1. Cu3Al (Pmmn): r2SCAN plasma frequency 8.07 eV, Fermi velocity vF (rms) 9.85 ×10⁵ m/s, figure of merit ρ0λ 7.84 ×10⁻¹⁶ Ω m², minimum plasma energy ħω_p 7.42 eV, largest intraband plasma frequency 8.95 eV, resistivity × MFP along the best axis 6.75 ×10⁻¹⁶ Ω m²